When RbYbCoO3 (Cmcm) is calculated with r2SCAN+U, the formation energy is -2.21 eV atom⁻¹.

We ran r2SCAN+D3(BJ)-ATM on Cd2SiS4 (I-42m, no. 121) and found that its formation energy is -0.86 eV atom⁻¹.

We ran DFT-r2SCAN on HfPdAg (I4mm, no. 107) and found that its formation energy is -0.48 eV atom⁻¹.

When Ti3Mo3C4 (P3m1, no. 156) is calculated with DFT (LDA) (remark: doubtful: it includes the strain energy of another functional's geometry), the formation energy is -0.29 eV atom⁻¹.

When Nb4W2CoCu (R-3m) is calculated with DFT-HSE06 (remark: doubtful: it includes the strain energy of another functional's geometry), the formation energy is 0.04 eV atom⁻¹.

We ran DFT-r2SCAN on La2ZrO5 (P21/c, no. 14) and found that its formation energy is -3.75 eV atom⁻¹.

We ran r2SCAN+rVV10 on Ir3BSb (P-1, no. 2) and found that its formation energy is -0.14 eV atom⁻¹.

We ran vdW-DF-cx on PtPdCdIn (Pmmm, no. 47) (remark: doubtful: it includes the strain energy of another functional's geometry) and found that its formation energy is -0.43 eV atom⁻¹.